With r2SCAN+rVV10, we obtain for TlPdUSe3 (Cmcm) a volume of the unit cell of 602.9 Å³ and a number of atoms in the cell of 24.